DFT (LDA) predicts that TiSi (Cmmm) has a unit-cell volume of 55.34 Å³, a number of formula units Z of 2 and a volume per atom of 13.83 Å³. rev-vdW-DF2 predicts that cinnabar (mercury sulfide) (P3221, no. 154) has a volume of the conventional unit cell of 144.9 Å³ and a number of formula units Z of 3. EAM (force field) predicts that Co5Pt2PdNi2 (P4/mmm, no. 123) has a volume of the unit cell (10 atoms) of 121.8 Å³. PBE+D3(BJ) gives SrSnO3 (P63/mmc) a cell volume (10 atoms) of 155.2 Å³. DFT (PBEsol) predicts that MgIrLi2 (I4/mmm, no. 139) has a unit cell volume of 116.1 Å³, a number of atoms in the cell of 8 and a volume per atom of 14.52 Å³. DFT (r2SCAN) predicts that indium nitride has a unit cell volume (Z = 2) of 62.36 Å³. DFT (LDA) predicts that LaNiZnGa (R3m) has a unit-cell volume (hexagonal axes) of 223.1 Å³, a number of formula units Z of 3 and a volume per atom of 18.59 Å³. hybrid DFT (HSE06) predicts that ordered In0.5Sc0.5BN2 (I-42m, no. 121) has a cell volume of 154.5 Å³ and a number of atoms in the cell of 16. DFT (r2SCAN) gives ordered PbGe0.5Si0.5 (R3m, no. 160) a unit cell volume (hexagonal axes, 24 atoms) of 739.4 Å³. DFT (PBE) gives ScPb2BiO6 (Fm-3m, no. 225) a unit cell volume (Z = 4) of 585.0 Å³. DFT (r2SCAN) gives V4Mo3Al (R3m, no. 160) a unit cell volume (hexagonal axes) of 344.4 Å³ and a number of atoms in the cell of 24. CHGNet 0.3.0+D3(BJ) (machine-learned potential) gives LiScS2 (P3m1, no. 156) a cell volume (12 atoms) of 243.9 Å³. r2SCAN+rVV10 gives ordered TiS0.5Te1.5 (Pm, no. 6) a unit cell volume (6 atoms) of 154.7 Å³. mBEEF predicts that La2RuPd (P4/mmm) has a conventional cell volume of 92.41 Å³ and a number of atoms in the cell of 4. DFT (r2SCAN) predicts that YHgO6I (P312) has a unit cell volume (Z = 1) of 123.5 Å³. HSE03 predicts that BeZnGeSiAs4 (I-4) has a volume of the conventional unit cell (Z = 2) of 332.7 Å³.